Simulation summary

compound & space group & system & method & result \\
\hline
C₁₂Li₂Na & P6/mmm, hexagonal & spin-orbit: if heavy & r²SCAN with the coupling to phonons & linear specific heat coefficient γel (r2SCAN, incl. any SOC correction) 7.40 mJ/(mol K²) \\
CN₃Th₄ & I4/mmm, tetragonal & - & Eliashberg theory (on r²SCAN's linear response, with PBEsol's spin-orbit correction) & linear specific heat coefficient γel (r2SCAN, incl. any SOC correction) 14.90 mJ/(mol K²); anisotropic Migdal–Eliashberg critical temperature Tc (r²SCAN, SOC-corrected where applicable) 10.1 K; electron-phonon mass enhancement parameter λ 0.80; isotropic Eliashberg Tc 10.0 K; superconducting gap variation across the Fermi surface (r2SCAN, SOC-corrected where applicable) 29 %; r2SCAN London penetration depth λL in the clean limit, including any SOC correction 47 nm \\